Calculations on the (110) face of Ca3LaMg4 (#123) (t_film = 13.8 Å) with MACE-MPA-0 (machine-learned potential) yield a surface energy of 0.56 J/m2.

Calculations on the (001) face of As2La3P (#71) (t_film = 6.4 Å) with SevenNet-l3i5 (machine-learned potential) yield a surface energy of 1.05 J/m2.